DFT results

Crystal, Symmetry, System, Functional, Result, measured
Pd2PtGe, "Fmmm, orthorhombic", -, r2SCAN, interband imaginary permittivity ε″ at 3 eV 15; interband imaginary permittivity ε″ at 5 eV 7.6, -
ZnBeSe2, "P3m1, trigonal", -, r2SCAN, "single-axis rms displacement u_rms (Zn, 0 K) 0.046 Å; single-axis rms displacement u_rms (Be, 0 K) 0.071 Å; single-axis rms displacement u_rms (Se, 0 K) 0.040 Å", -
Li2Sr3Tl, "P-3m1, trigonal", -, r2SCAN, D(EF) with spin-orbit interaction 0.74 per eV per atom, -
Sr2ScO3Cl, "P4/nmm, tetragonal", -, r2SCAN, pressure derivative of the band gap 55.7 meV/GPa; computed hydrostatic deformation potential of the gap (dE_g/dlnV) -4.27 eV; computed aV (lowest direct gap) -3.81 eV; bulk modulus 76.7 GPa, -
CaFe3Ti4O12, "Im-3, cubic", -, r2SCAN+U, net spin moment 0.60 μ_B/atom, -
"CsCl-type YAg(110) covered by hexagonal ZrNi3(0001), coincidence cell 3", -, -, r2SCAN+rVV10, work of separation W_sep 3.08 J m-2; shortest film–substrate distance 2.53 Å; contact potential across the interface 1.30 eV, -
Gd3CuSiS7, "P63, hexagonal", "(10-10) face, outermost layer S, subsurface S and Gd", r2SCAN, specific surface energy 0.67 J m-2, -
AgAsSe2, P3m1, -, r2SCAN+rVV10, formation enthalpy -0.02 eV per atom, "AgAsSe2 (phase not stated): formation enthalpy -54.4 kJ/mol (298 K, EMF)"